Computed values

YNi4Si in Cmmm; derived from the RPA on formation and cohesion (on PBEsol's orbitals); RPA heat of formation per unit mass 0.914 kJ/g